DFT results

When MoTaAs2 (P-6m2, #187) is calculated with r²SCAN, the magnetic moment is 0.00 μB/formula unit. We ran r²SCAN on BaLiP7 (P-1, #2) and found that its total magnetic moment is 0.00 μB/formula unit. We ran r²SCAN on Hf2In2Sc2N3 (P-3m1, #164) and found that its magnetic moment is 0.00 μB per formula unit. When Fe2BaSe4 (I4/m, #87) is calculated with r²SCAN, the magnetic moment is 0.00 μB/formula unit. When Cr2Cu2Pb2TeS5 (Pm, #6) is calculated with r²SCAN (remark: another spin order may be lower), the total magnetic moment is 6.0 μB per formula unit. When Cd4SeS3 (R3m, #160) is calculated with r²SCAN, the net moment per formula unit is 0.00 μB. We ran GGA-PBE on gallium monoselenide (P63mc, #186) and found that its magnetic moment is 0.00 μB per formula unit. When TiAs2S5 (C2) is calculated with r2SCAN+rVV10, the magnetic moment is 0.00 μB per formula unit. When Cs2TeS3 (Pnma) is calculated with r2SCAN+rVV10, the net magnetic moment is 0.00 μB/formula unit. When Cr2V2O5F7 (C2, #5) is calculated with r²SCAN (remark: another spin order may be lower), the magnetic moment is 4.99 μB per formula unit. When Pb3MnSe2Te2 (Pm, #6) is calculated with GGA-PBEsol (remark: not the ground state), the net moment per formula unit is 5.00 μB. When CuZr5Ge3 (P63/mcm, #193) is calculated with r²SCAN, the magnetic moment is 0.00 μB per formula unit. When Ru3CoCa2Si4 (P-4m2, #115) is calculated with r²SCAN, the magnetic moment is 0.00 μB per formula unit. When In4ZnHo5 (P4/mmm, #123) is calculated with r²SCAN (remark: 4f moments left out; the magnetic order is undecided), the total magnetic moment is 0.16 μB/formula unit. When Ag2LiF4 (I4/mcm, #140) is calculated with r²SCAN, the total magnetic moment is 0.00 μB per formula unit. We ran r²SCAN on CaB2C2 (P4/mbm, #127) and found that its magnetic moment is 0.00 μB per formula unit. When Y2CI2 (P-3m1, #164) is calculated with r2SCAN+rVV10, the net moment is 0.00 μB/formula unit. When V2CoNiO6 (P1, #1) is calculated with r2SCAN+rVV10, the net magnetic moment is 3.0 μB per formula unit. When lanthanum manganese oxide (Pm-3m, #221) is calculated with LAK, the total spin moment is 4.0 μB/formula unit. We ran r²SCAN on Ti3VCo2 (P4/mmm) and found that its M_tot per f.u. is 0.49 μ_B. When normal spinel zinc iron oxide is calculated with HSEsol, the total magnetic moment per formula unit is 10.00 μB. We ran GGA-PBE on Al5Cu5Ni2Zr (Imm2, #44) and found that its total magnetic moment is 0.00 μB/formula unit. When Sr4Mg3Zn5P8 (P3m1) is calculated with LAK, the magnetic moment per formula unit is 0.00 μB. We ran HSE on Hg(OH)F (P212121) and found that its magnetic moment is 0.00 μB/formula unit.